DFT results

[strained cells' levels (r2SCAN, without spin-orbit coupling)] spinel zinc gallate [Fd-3m, cubic], temperature: 300, bands: hse06, carriers: holes, doping: 19: valence-band deformation potential = 0.8 eV
[strained cells' levels (r2SCAN, without spin-orbit coupling)] ordered GeTe0.5Se0.5 [R3m, rhombohedral], temperature: 600, bands: hse06, carriers: holes, doping: 19: valence-band deformation potential = 3.5 eV
[strained cells' levels (r2SCAN, without spin-orbit coupling)] Ca2PoI2 [R-3m, rhombohedral], temperature: 300, bands: hse06, carriers: holes, doping: 19: valence-band deformation potential = 2.1 eV
[strained cells' levels (r2SCAN, without spin-orbit coupling)] antiperovskite Sr3SbN [Pm-3m, cubic], temperature: 300, bands: hse06, carriers: holes, doping: 19: valence-band deformation potential = 2.8 eV
[r2SCAN] AgErTe2 [P-421m, tetragonal] (remark: 4f levels left out): valence-band deformation potential = 1.8 eV, hole mobility μ_h at 600 K along the second-highest-mobility axis (AMSET) = 35 cm²/Vs, electrical conductivity σ computed with AMSET for 10¹⁹ cm⁻³ hole doping at 600 K = 103 S/cm
[strained cells' levels (r2SCAN, without spin-orbit coupling)] Be3PdS4 [P42/mmc, tetragonal], temperature: 300, bands: hse06, carriers: holes, doping: 19: valence-band deformation potential = 0.8 eV